DFT results

crystal	space group	theory	result
Pt1 Ru2 Ta1	Fm-3m, #225	PET-OMAD-S (machine-learned potential)	conventional cell volume (16 atoms) 237.9 Å³
Ag3 La4 Pd1	P4/mmm, #123	r2SCAN	volume of the conventional unit cell 216.0 Å³; number of formula units Z 1
Al1 Cu12 Ge5 La1 Se24 Zn5	C2, #5	HSE06	conventional cell volume (96 atoms) 2178 Å³
Br4 Cd1 Hg1	I-4, #82	HSE06+D3	unit cell volume 383.5 Å³; number of formula units Z 2